DFT results

Compound; Space group; Theory; Result
Pb2RuTiO6; I4/m; DFT-PBEsol; "unit cell volume (20 atoms) 241.4 Å³; volume per atom 12.07 Å³"
MgPt5Pd2; I4/mmm, tetragonal; DFT-r2SCAN; unit cell volume (16 atoms) 241.7 Å³
wurtzite BP; -; PET-OMAD-S (machine-learned potential); unit cell volume (4 atoms) 46.23 Å³
SrTc2P2; I4/mmm; DFT-r2SCAN; "unit cell volume 187.1 Å³; number of atoms in the cell 10; volume per atom 18.71 Å³"